Simulation summary

Calculations on Ti$_{8}$C$_{3}$P$_{2}$N$_{3}$ in P$\bar{3}$m1 with r²SCAN yield a density of states at the Fermi energy of 0.29 per eV per atom. Calculations on α-dysprosium(III) sulfide with r²SCAN yield a theoretical density of 6.51 g cm⁻³. Experimentally, it has a density of 6.55 g/cm³ (orthorhombic).